Calculated properties

Calculations on orthorhombic Mn₂CoPb₃ [Cmmm] (at the lattice parameters of Mn₂CoSn₃) with PBEsol+DMFT yield a max. long-lived d moment (PM state) of 2.525 Bohr magnetons and a maximum equal-time d-shell moment of 2.935 Bohr magnetons.

Calculations on trigonal Ta₂WMoN₄ [P3m1] (at 8 GPa) with PBEsol+DMFT yield a max. long-lived d moment (PM state) of 0.117 Bohr magnetons, a maximum equal-time d-shell moment of 1.646 Bohr magnetons and an effective mass enhancement of 1.051.

With PBEsol+DMFT, we obtain for trigonal LaCrP₂O₈ [P3̄] a max. long-lived d moment (PM state) of 2.936 Bohr magnetons and a maximum equal-time d-shell moment of 3.071 Bohr magnetons.